First-principles data

Task: estimate the r²SCAN+rVV10 with HSE06 band edges result for rhombohedral CdCl$_{2}$(0001) on rhombohedral NaBiO$_{3}$(0001).
Answer: valence offset (film less substrate) -1.74 eV and conduction offset (film less substrate) 0.483 eV